Calculated properties

According to r2SCAN meta-GGA, BaMg3Rh2 (P6/mmm) has a formation energy from the elements of -0.3 eV/atom.

At the r2SCAN meta-GGA level, BaCu2O3 (#65) shows a bulk/shear modulus ratio of 2.15, a longitudinal acoustic velocity of 5.24 km/s, a v_t of 2.81 km/s, an average sound velocity of 3.14 km/s, a T_D of 379 K and a minimum lattice thermal conductivity of 1.0 W m⁻¹ K⁻¹.